DFT results

crystal & symmetry & method & remark & result \\
\hline
RbNbO₃ & P4mm & r2SCAN+rVV10 & - & total magnetic moment 0.00 μB/formula unit \\
TiPdCoGa & F-43m & GGA-PBEsol & other calculations of this phase find no net moment & net magnetic moment 0.52 μB/formula unit \\
B₆Sb & R3̄m & r²SCAN & - & net magnetisation 0.00 μB per formula unit \\
PrCuAl3 & I4mm & GGA-PBEsol & other calculations of this phase find no net moment & total spin moment 2.11 μB/formula unit \\
CrFePt₂Pd₂Cu₂ & C222 & r2SCAN+rVV10 & not the ground state & magnetic moment 7.27 μB/formula unit \\
Lu3Al5O12 & Ia-3d & r²SCAN & - & total spin moment 0.00 μB per formula unit \\
CaPd2Ag & I4/mmm & r²SCAN & - & total spin moment 0.00 μB/formula unit \\
AgScSe₂ & C2 & r2SCAN+rVV10 & - & total magnetic moment 0.00 μB per formula unit \\